Simulation summary

FeN2 (iron pernitride) (space group #58) was studied in r²SCAN, where its V_zz(Fe) equals 11.8 ×10²¹ V/m², its EFG asymmetry parameter η at the Fe site equals 0.76, its V_zz(N) equals 4.01 ×10²¹ V/m², its EFG asymmetry parameter η at the N site equals 0.24, its absolute value of the nuclear quadrupole coupling constant of nitrogen equals 1.98 MHz and its highest N NQR frequency equals 1.61 MHz.

CuSc5S8 (copper scandium sulfide) (space group #216) was studied in r²SCAN, where its band gap pressure coefficient equals -7.5 meV/GPa, its calculated band gap volume deformation potential equals 0.60 eV, its calculated dE_g^dir/d ln V equals 0.60 eV and its modulus of hydrostatic compression equals 79.8 GPa.

Holes in SnTa2O6 (space group C2/m) was studied in r2SCAN + SOC, where its peak τ-scaled power factor σS²/τ at 300 K equals 15 ×10¹⁰ W/(m K² s), its peak τ-scaled power factor σS²/τ at 600 K equals 32 ×10¹⁰ W/(m K² s) and its peak τ-scaled power factor σS²/τ at 900 K equals 43 ×10¹⁰ W/(m K² s).

K3La(AsO4)2 (space group #4) was studied in r²SCAN, where its elastic stiffness constant C46 equals -0.4 GPa.